formula, symmetry, theory, remark, result
Sm₅Ge₃C, P6₃/mcm, r²SCAN, 4f moments left out, total magnetic moment per formula unit 0.00 μB
CaMgTl, Pnma, r2SCAN+rVV10, -, total magnetic moment 0.00 μB/formula unit
Li₂PdP₂O₇, Imma, HSE06, -, magnetic moment 0.00 μB/formula unit
MgPtZn, Imma, PBEsol, -, total magnetic moment 0.00 μB/formula unit
NdFeSi₃, Fmm2, r2SCAN+SOC, another spin order may be lower, M_tot per f.u. 3.20 Bohr magnetons
K3Cu2AgP2, C2/m, r²SCAN, -, magnetic moment per formula unit 0.00 μB
CdGa₂GeAs₄, I-42m, r2SCAN+rVV10, -, net moment 0.00 μB/formula unit
Cs₂OsF₆, P-3m1, r²SCAN, -, net magnetic moment 0.00 μB per formula unit